DFT results

At the r2SCAN+rVV10 level, In13P11S3 (space group P3) shows a conventional cell volume of 1388 Å³, a number of formula units Z of 2 and a volume per atom of 25.71 Å³. At the DFT-r2SCAN level, BaSrNp2O6 (space group Cmmm) shows a conventional cell volume (20 atoms) of 333.0 Å³ and a volume per atom of 16.65 Å³. At the mBEEF level, TiWNbC3 (space group P3m1) shows a conventional cell volume (6 atoms) of 62.41 Å³. At the rev-vdW-DF2 level, Sn2Cd2SeTe3 (space group Pmm2) shows a conventional cell volume of 231.4 Å³, a number of formula units Z of 1 and a volume per atom of 28.92 Å³.